compound	space group	theory	result
CuIn2Se2S2	C2	r²SCAN+rVV10	convex hull distance ΔE_hull 88 meV/atom; E_coh per atom 3.51 eV per atom; total DOS at the Fermi energy 0.68 per eV per atom; unenhanced Sommerfeld coefficient γ 11.27 mJ/(mol K²); theoretical density 5.03 g/cm³
Sr2AgAu3Al4	P-4m2	DFT (r2SCAN)	convex hull distance ΔE_hull 2 meV/atom; E_coh per atom 3.71 eV per atom; total DOS at the Fermi energy 0.45 per eV per atom; unenhanced Sommerfeld coefficient γ 10.5 mJ/(mol K²); theoretical density 7.65 g/cm³; formation energy per atom including spin-orbit coupling -0.626 eV per atom
C1 La6 P2 Se3	C2/m, No. 12	r²SCAN+rVV10	convex hull distance ΔE_hull 28 meV/atom; E_coh per atom 5.85 eV per atom; total DOS at the Fermi energy 0.35 per eV per atom; unenhanced Sommerfeld coefficient γ 10.0 mJ/(mol K²); theoretical density 5.90 g/cm³
Ni8 Sc3 Zn1	R3m, No. 160	DFT (r2SCAN)	convex hull distance ΔE_hull 0.0 meV/atom; E_coh per atom 4.67 eV per atom; total DOS at the Fermi energy 0.64 per eV per atom; unenhanced Sommerfeld coefficient γ 18.2 mJ/(mol K²); theoretical density 7.16 g/cm³
Cs1 Eu1 Se3 Zn1	Cmcm, No. 63	r²SCAN+rVV10	convex hull distance ΔE_hull 22 meV/atom; E_coh per atom 3.65 eV per atom; total DOS at the Fermi energy 0.43 per eV per atom; unenhanced Sommerfeld coefficient γ 6.12 mJ/(mol K²); theoretical density 5.28 g/cm³
Co4 Ge2 La1	P42/mnm, No. 136	DFT (r2SCAN)	convex hull distance ΔE_hull 180 meV/atom; E_coh per atom 4.57 eV per atom; total DOS at the Fermi energy 0.61 per eV per atom; unenhanced Sommerfeld coefficient γ 10.08 mJ/(mol K²); theoretical density 8.03 g/cm³
Ir1 Mg5 Y1	Cmcm, No. 63	DFT (r2SCAN)	convex hull distance ΔE_hull 3 meV/atom; E_coh per atom 3.13 eV per atom; total DOS at the Fermi energy 0.37 per eV per atom; unenhanced Sommerfeld coefficient γ 6.09 mJ/(mol K²); theoretical density 4.39 g/cm³; formation energy per atom including spin-orbit coupling -0.298 eV per atom
Ag1 Sn4	P4/nbm, No. 125	DFT (r2SCAN)	convex hull distance ΔE_hull 151 meV/atom; E_coh per atom 3.03 eV per atom; total DOS at the Fermi energy 0.49 per eV per atom; unenhanced Sommerfeld coefficient γ 5.80 mJ/(mol K²); theoretical density 7.47 g/cm³; formation energy per atom including spin-orbit coupling 0.155 eV per atom
Au1 Cu4 Mg1	F-43m, No. 216	DFT (r2SCAN)	convex hull distance ΔE_hull 65 meV/atom; E_coh per atom 3.59 eV per atom; total DOS at the Fermi energy 0.32 per eV per atom; unenhanced Sommerfeld coefficient γ 4.56 mJ/(mol K²); theoretical density 9.70 g/cm³; formation energy per atom including spin-orbit coupling -0.142 eV per atom
ScMnCo	Imma	DFT (r2SCAN)	convex hull distance ΔE_hull 6 meV/atom; E_coh per atom 4.23 eV per atom; total DOS at the Fermi energy 0.56 per eV per atom; unenhanced Sommerfeld coefficient γ 3.99 mJ/(mol K²); theoretical density 5.85 g/cm³
Chevrel-phase LuMo6Se8	-	DFT (r2SCAN)	convex hull distance ΔE_hull 33 meV/atom; E_coh per atom 4.69 eV per atom; total DOS at the Fermi energy 0.49 per eV per atom; unenhanced Sommerfeld coefficient γ 17.2 mJ/(mol K²); theoretical density 7.52 g/cm³
Ir1 Mn1 Rh1 Ti1	F-43m, No. 216	DFT (r2SCAN)	convex hull distance ΔE_hull 0.0 meV/atom; E_coh per atom 5.90 eV per atom; total DOS at the Fermi energy 0.21 per eV per atom; unenhanced Sommerfeld coefficient γ 1.96 mJ/(mol K²); theoretical density 11.46 g/cm³; formation energy per atom including spin-orbit coupling -0.771 eV per atom
neptunium diarsenide (NpAs2)	P4/nmm, No. 129	DFT (r2SCAN)	convex hull distance ΔE_hull 41 meV/atom; E_coh per atom 4.29 eV per atom; total DOS at the Fermi energy 0.39 per eV per atom; unenhanced Sommerfeld coefficient γ 2.76 mJ/(mol K²); theoretical density 9.74 g/cm³; formation energy per atom including spin-orbit coupling -0.921 eV per atom
Mg1 Ru1 Sn4	I4/mcm, No. 140	DFT (r2SCAN)	convex hull distance ΔE_hull 0.0 meV/atom; E_coh per atom 3.68 eV per atom; total DOS at the Fermi energy 0.22 per eV per atom; unenhanced Sommerfeld coefficient γ 3.12 mJ/(mol K²); theoretical density 7.68 g/cm³; formation energy per atom including spin-orbit coupling -0.172 eV per atom
Ti4Pd4Zn	I4/mmm	DFT (r2SCAN)	convex hull distance ΔE_hull 90 meV/atom; E_coh per atom 4.54 eV per atom; total DOS at the Fermi energy 0.79 per eV per atom; unenhanced Sommerfeld coefficient γ 16.83 mJ/(mol K²); theoretical density 8.25 g/cm³
O1 Ti6	Cmmm, No. 65	DFT (r2SCAN)	convex hull distance ΔE_hull 22 meV/atom; E_coh per atom 5.28 eV per atom; total DOS at the Fermi energy 0.70 per eV per atom; unenhanced Sommerfeld coefficient γ 11.62 mJ/(mol K²); theoretical density 4.81 g/cm³